First-principles data

| crystal | symmetry | theory | result |
|---|---|---|---|
| cubic platinum dibismuthide | - | r2SCAN | conventional cell volume (Z = 4) 310.2 Å³ |
| monoclinic PtTi4S8 | C2/m, no. 12 | r2SCAN | unit cell volume 472.4 Å³; number of formula units Z 2 |
| TaCu3 | P-6m2 | MS2 | unit cell volume 53.39 Å³; number of formula units Z 1; volume per atom 13.35 Å³ |
| Cs2LiAgThO4 | Cm | r2SCAN+D4 | volume of the conventional unit cell 340.4 Å³; number of atoms in the cell 18 |
| monoclinic Cu4In3GaO8 | P2/m, no. 10 | PBEsol | unit cell volume 207.7 Å³; number of atoms in the cell 16; volume per atom 12.98 Å³ |
| rhombohedral Fe3Ga2 | R-3m, no. 166 | r2SCAN | unit-cell volume (hexagonal axes, Z = 6) 411.0 Å³ |
| TaPtSi | Cmcm | PET-OMat-S (machine-learned potential) | volume of the conventional unit cell 185.7 Å³; number of atoms in the cell 12 |
| rhombohedral ScAm6O12 | R-3, no. 148 | r2SCAN | cell volume V (hexagonal axes) 815.7 Å³; number of formula units Z 3 |
| rhombohedral Zr3Ge3N8 | R3, no. 146 | PBE | volume of the unit cell (hexagonal axes) 578.3 Å³; number of formula units Z 3; volume per atom 13.77 Å³ |
| SrRhIrSi2 | I-4m2 | r2SCAN | volume of the conventional unit cell 179.0 Å³; number of atoms in the cell 10 |
| orthorhombic Ti2ZrTaW4Si4 | Amm2, no. 38 | r2SCAN | cell volume V (Z = 2) 365.5 Å³ |
| orthorhombic Rh5NiAl6 | Immm, no. 71 | HISS | cell volume 306.6 Å³; number of formula units Z 2 |
| β-silicon nitride | P6_3/m, no. 176 | r2SCAN | conventional cell volume (Z = 2) 145.6 Å³ |
| trigonal BeZnO2 | P3m1, no. 156 | SevenNet-l3i5 (machine-learned potential) | unit cell volume (Z = 1) 38.55 Å³ |
| monoclinic KBaGd2ONI4 | C2/m, no. 12 | r2SCAN+rVV10 | volume of the unit cell (40 atoms) 1291 Å³ |
| CdBr2 | R-3m | rVV10 | unit cell volume (hexagonal axes, Z = 6) 530.1 Å³ |
| Ca2GaTaO6 | P21/c | r2SCAN | conventional cell volume 229.4 Å³; number of atoms in the cell 20 |
| Sb9Te | P-3m1 | r2SCAN+D4 | conventional cell volume (Z = 4) 1242 Å³ |
| cubic MgNbRh2 | Fm-3m, no. 225 | HSE06 | cell volume V 241.8 Å³; number of formula units Z 4; volume per atom 15.11 Å³ |
| monoclinic Sb8Te5S7 | Pm, no. 6 | r2SCAN+rVV10 | unit cell volume 583.3 Å³; number of formula units Z 1 |
| β-tin-type indium(III) antimonide | I-4m2, no. 119 | PBEsol | cell volume V 106.8 Å³; number of atoms in the cell 4; volume per atom 26.70 Å³ |
| hexagonal Zr6ZnBi2 | P-62m, no. 189 | SOGGA11 | volume of the conventional unit cell 210.4 Å³; number of formula units Z 1 |
| cubic Pd2CuSn | Fm-3m, no. 225 | PBEsol | conventional cell volume (16 atoms) 242.1 Å³ |
| monoclinic SrGa2P2 | P2/m, no. 10 | r2SCAN | volume of the conventional unit cell (Z = 4) 447.4 Å³ |
| tetragonal Cs3KIn6 | I-4m2, no. 119 | PBEsol | unit cell volume 763.1 Å³; number of formula units Z 2 |
| tetragonal Mn3Pd12Pt | P4/mmm, no. 123 | r2SCAN | unit cell volume 238.4 Å³; number of formula units Z 1; volume per atom 14.90 Å³ |
| monoclinic LaBiIrO6 | Pc, no. 7 | r2SCAN | unit cell volume (Z = 2) 261.5 Å³ |
| rhombohedral BiScSe2 | R-3m, no. 166 | r2SCAN+rVV10 | cell volume V (hexagonal axes) 326.4 Å³; number of formula units Z 3 |
| monoclinic In2GaAlO6 | Cm, no. 8 | r2SCAN | unit cell volume 233.1 Å³; number of formula units Z 2 |
| Heusler Co2MnSb | Fm-3m | r2SCAN+rVV10 | conventional cell volume 211.0 Å³; number of atoms in the cell 16 |
| orthorhombic HfGeSi2O8 | Pmmm, no. 47 | MACE-MPA-0 (machine-learned potential) | cell volume V (12 atoms) 115.8 Å³ |
| orthorhombic LaBiRu2O7 | Imma, no. 74 | r2SCAN | unit cell volume 563.6 Å³; number of formula units Z 4 |